Compound & Space group & Method & Result \\
\hline
CmO$_2$ & Fm-3m & r²SCAN & mean linear thermal expansion at 300 K in the full quasi-harmonic approximation by r2SCAN 12.0 10⁻⁶/K; share of the positive part of the expansion at 300 K that modes with a negative Grüneisen parameter cancel, by r2SCAN 0.00 %; mismatch of the mean linear thermal expansion from 300 to 1000 K with 11 × 10⁻⁶/K by r2SCAN 1.5 10⁻⁶/K \\
ZrSn3O8 & Pmmm & r²SCAN & mean linear thermal expansion at 300 K in the full quasi-harmonic approximation by r2SCAN 3.4 10⁻⁶/K; share of the positive part of the expansion at 300 K that modes with a negative Grüneisen parameter cancel, by r2SCAN 16 %; ratio of the lattice thermal conductivity to the linear expansion at 300 K in r2SCAN 9.43 MW/m \\
In7Te10 & R32 & r2SCAN+rVV10 & mean linear thermal expansion at 300 K in the full quasi-harmonic approximation by r2SCAN 9.0 10⁻⁶/K; share of the positive part of the expansion at 300 K that modes with a negative Grüneisen parameter cancel, by r2SCAN 5 % \\